First-principles data

formula & space group & functional & result \\
\hline
Rb4Na2(O2)3 & Immm, no. 71 & r²SCAN & volume of the unit cell 476.6 Å³; number of formula units Z 2 \\
ordered Ta0.25Nb0.75Fe3 & Im-3m, no. 229 & PBEsol & volume of the unit cell (32 atoms) 380.2 Å³ \\
Pt-Rh compound Pt3Rh & Pm-3m, no. 221 & PBE & volume of the unit cell (4 atoms) 60.96 Å³ \\
FeB-type TiSi & - & LAK & volume of the unit cell (8 atoms) 119.7 Å³; volume per atom 14.96 Å³ \\
Ac2HPO2 & Cmcm, no. 63 & r2SCAN+D4 & volume of the unit cell 459.8 Å³; number of atoms in the cell 24 \\
CuInSSe & P3m1, no. 156 & PBE & volume of the unit cell 95.45 Å³; number of formula units Z 1 \\
barium platinum telluride (BaPtTe2) & Cmcm, no. 63 & r2SCAN+rVV10 & volume of the unit cell 532.8 Å³; number of atoms in the cell 16 \\
quadruple perovskite LaCu3Cr4O12 & - & r2SCAN+U & volume of the unit cell 392.4 Å³; number of formula units Z 2 \\
cesium potassium molybdenum bromide (Cs2KMoBr6) & Fm-3m, no. 225 & PBEsol & volume of the unit cell 1425 Å³; number of formula units Z 4 \\
Ir-Co-Al compound Ir5CoAl4 & P4/mmm, no. 123 & PBEsol & volume of the unit cell 132.2 Å³; number of atoms in the cell 10; volume per atom 13.22 Å³ \\
monoclinic Cu2SiS3 & - & r²SCAN & volume of the unit cell 418.1 Å³; number of atoms in the cell 24; volume per atom 17.42 Å³ \\
monazite-type LaVO4 & - & PBE & volume of the unit cell 341.8 Å³; number of formula units Z 4 \\
manganese cobalt aluminum silicide (MnCoAlSi) & F-43m, no. 216 & PBE & volume of the unit cell (16 atoms) 177.7 Å³ \\
scandium gallium oxide (Sc3GaO6) & R3, no. 146 & MACE-MPA-0 (machine-learned potential) & volume of the unit cell (hexagonal axes, 30 atoms) 344.6 Å³ \\
sodium thallium indium fluoride (Na2TlInF6) & R3, no. 146 & PBEsol & volume of the unit cell (hexagonal axes, 30 atoms) 485.0 Å³ \\
Al6As4S3 & Cmc21, no. 36 & r2SCAN+rVV10 & volume of the unit cell (Z = 4) 1184 Å³ \\